Simulation summary

crystal, symmetry, theory, result
D88 V5Si3, -, r2SCAN, percent a-axis strain at 1% volumetric strain 0.32; percent c-axis strain at 1% volumetric strain 0.37
Ba4Hf3S10, I4/mmm, r2SCAN+rVV10, percent a-axis strain at 1% volumetric strain 0.32; percent c-axis strain at 1% volumetric strain 0.36
LaMgPd, P-62m, r2SCAN, percent a-axis strain at 1% volumetric strain 0.39; percent c-axis strain at 1% volumetric strain 0.22
Ba3In2O5F2, I4/mmm, r2SCAN, percent a-axis strain at 1% volumetric strain 0.25; percent c-axis strain at 1% volumetric strain 0.49
Zr3GeO, Cmcm, r2SCAN, percent a-axis strain at 1% volumetric strain 0.31; relative change in lattice constant b (%) for a volume expansion of 1% 0.44; percent c-axis strain at 1% volumetric strain 0.24
EuNi2As2, I4/mmm, r2SCAN, percent a-axis strain at 1% volumetric strain 0.25; percent c-axis strain at 1% volumetric strain 0.50
double perovskite NaLa2RuO6, -, r2SCAN, percent a-axis strain at 1% volumetric strain 0.28; relative change in lattice constant b (%) for a volume expansion of 1% 0.40; percent c-axis strain at 1% volumetric strain 0.29
Zn2GeO4, R-3, r2SCAN, percent a-axis strain at 1% volumetric strain 0.37; percent c-axis strain at 1% volumetric strain 0.25